Mo8P5 deposited on InGaAs2(001)
functional: r2SCAN with HSE06 band edges
remark: this method failed its lab check
φBn: -0.01 eV
φBp: 0.53 eV

Y3Si5 deposited on 4H-SiC(000-1)
functional: r2SCAN with HSE06 band edges
remark: this method failed its lab check
φBn: 2.16 eV
φBp: 0.98 eV

titanium(0001) on lead fluoride (110) (fluorite type)
functional: r2SCAN+rVV10 with HSE06 band edges
remark: the interface didn't stay intact
φBn: 2.23 eV

cubic Ti3InN(111)/cubic silicon(111) contact
functional: r2SCAN+rVV10 with HSE06 band edges
remark: this method failed a lab check: a barrier's change between two metals on one substrate
φBn: 0.51 eV
φBp: 0.61 eV

orthorhombic dinickel silicide (001)/monoclinic nickel tungstate (120) contact
functional: r2SCAN+rVV10 with HSE06 band edges
remark: this method failed a lab check: a barrier's change between two metals on one substrate
φBn: 0.780 eV
φBp: 3.11 eV

chromium(110) on lanthanum aluminate (11−20) (rhombohedral perovskite type)
functional: r2SCAN+rVV10 with HSE06 band edges
φBn: 1.11 eV

monolayer MoS2 on Re(10-10)
functional: r2SCAN+rVV10 with HSE06 band edges
remark: this method failed a lab check: a barrier's change between two contacts, against spectra
φBn: 0.671 eV
φBp: 1.406 eV

a-Si0.8Hf0.2O2 in contact with 1L-MoS2
functional: r2SCAN with hybrid band edges
remark: a learned potential made the glass; this method failed its lab check
conduction band offset (Si0.8Hf0.2O2 relative to MoS2): 3.013 eV
valence band offset (MoS2 relative to Si0.8Hf0.2O2): 3.854 eV

1L-MoS2 on a ruthenium(0001) electrode
functional: r2SCAN+rVV10 with HSE06 band edges
remark: this method failed a lab check: a barrier's change between two contacts, against spectra
φBn: 0.649 eV
φBp: 1.43 eV

Bi-doped NiGe(101)/Ge(111) interface (Bi on Ge site), 1.79×10¹⁴ per cm²
functional: r²SCAN
remark: an idealized interface; this method failed its lab check
electron injection barrier at the contact: 0.29 eV
Schottky barrier height to p-type material, φBp: 0.07 eV

Pm-3m YMg(100) on Cmcm SnSe(010)
functional: r2SCAN+rVV10 with HSE06 band edges
remark: this method failed a lab check: a barrier's change between two metals on one substrate
φBn: -0.110 eV
φBp: 0.599 eV

Mo3Si on Cd2SeTe(001)
functional: r2SCAN with HSE06 band edges
remark: this method failed a lab check: a barrier's change between two contacts on one III–V crystal; this method failed a lab check: a barrier's change between two nitrides or other such compounds on Si or Ge
φBn: 0.15 eV
φBp: 0.95 eV

cubic VRh3(111)/rhombohedral manganese titanate (0001) contact
functional: r2SCAN+rVV10 with HSE06 band edges
remark: this method failed a lab check: a barrier's change between two metals on one substrate
φBn: 1.03 eV
φBp: 2.33 eV

iron germanide deposited on Ga2AsSb(001)
functional: r2SCAN with HSE06 band edges
remark: this method failed a lab check: a barrier's change between two contacts on one III–V crystal; this method failed a lab check: a barrier's change between two nitrides or other such compounds on Si or Ge
φBn: 0.213 eV
φBp: 0.199 eV

calcium monosilicide deposited on SiGe(001)
functional: r2SCAN with HSE06 band edges
φBn: 0.706 eV
φBp: 0.329 eV

1L-MoS2 on a 1T-TaS2 electrode
functional: r2SCAN+rVV10 with HSE06 band edges
remark: this method failed a lab check: a barrier's change between two contacts, against spectra
φBn: 1.06 eV
φBp: 1.02 eV